Computed values

[hybrid DFT (HSE06)] amorphous zirconium-aluminum-oxygen (18.2 at.% Zr, 18.2 at.% Al and 63.6 at.% O), fluorine-on-oxygen substitution (FO), site average (remark: this method missed its lab check; a learned potential made the glass; only 2 of 6 sites gave a value): vertical defect level above Ev, charge state 0 to +1 = 3.46 eV, vertical trap depth below the conduction band edge for q = 0 → +1 = 1.90 eV, vertical defect level above Ev, charge state -1 to 0 = 3.35 eV, vertical trap depth below the conduction band edge for q = -1 → 0 = 2.14 eV
[hybrid DFT (HSE06)] amorphous aluminum-nitrogen (50 at.% Al and 50 at.% N), carbon interstitial defect (C_i), site average (remark: this method missed its lab check in oxides; a learned potential made the glass): vertical defect level above Ev, charge state -2 to -1 = 1.36 eV, vertical trap depth below the conduction band edge for q = -2 → -1 = 2.16 eV, vertical defect level above Ev, charge state -3 to -2 = 1.50 eV, vertical trap depth below the conduction band edge for q = -3 → -2 = 2.02 eV
[hybrid DFT (HSE06)] amorphous Ta2O5, Pd on Ta's site, mean over sites (remark: this method missed its lab check; a learned potential made the glass; only 2 of 6 sites gave a value): vertical defect level above Ev, charge state -3 to -4 = 5.24 eV, vertical trap depth below the conduction band edge for q = -3 → -4 = -0.36 eV
[hybrid DFT (HSE06)] amorphous gallium-oxygen (40 at.% Ga and 60 at.% O), copper interstitial defect (Cu_i), site average (remark: this method missed its lab check; a learned potential made the glass; only 3 of 6 sites gave a value): vertical defect level above Ev, charge state +3 to +2 = 1.15 eV, vertical trap depth below the conduction band edge for q = +3 → +2 = 2.61 eV
[hybrid DFT (HSE06)] amorphous aluminum-hafnium-oxygen (25 at.% Al, 12.5 at.% Hf and 62.5 at.% O), chlorine interstitial defect (Cl_i), site average (remark: this method missed its lab check; a learned potential made the glass; only 1 of 6 sites gave a value): vertical defect level above Ev, charge state -1 to 0 = 0.23 eV, vertical trap depth below the conduction band edge for q = -1 → 0 = 5.51 eV